DFT results

r2SCAN+U+rVV10 gives Tl4MnI6 (space group Im-3m) a unit cell volume of 941.8 Å³ and a number of formula units Z of 2.

DFT (r2SCAN) gives Sc3SiS2 (space group Cmcm) a unit cell volume (Z = 4) of 427.9 Å³ and a volume per atom of 17.83 Å³.

DFT (r2SCAN) predicts that ordered FeGa1.5Al2.5 (space group Cm) has a unit cell volume (100 atoms) of 1494 Å³.

DFT (PBEsol) predicts that VSiO4 (space group I41md) has a unit cell volume of 209.5 Å³ and a number of formula units Z of 4.